Simulation summary

- La2GeMoO8 [I-4]: vdW-DF-cx unit cell volume (Z = 2) 326.9 Å³
- scandium vanadium carbide ScV5C6 [C2/m]: r2SCAN unit cell volume (24 atoms) 224.6 Å³, volume per atom 9.360 Å³